First-principles data

crystal & symmetry & functional & convex hull distance ΔE_hull [meV atom⁻¹] & atomization energy per atom [eV/atom] & density of states at the Fermi energy [per eV per atom] & Sommerfeld parameter γ from the bare DOS at EF [mJ/(mol K²)] & crystallographic density Dx [g cm⁻³] \\
\hline
La3Ni2Ga4 & C2/m & r²SCAN & 86 & 4.20 & 0.67 & 14.13 & 6.89 \\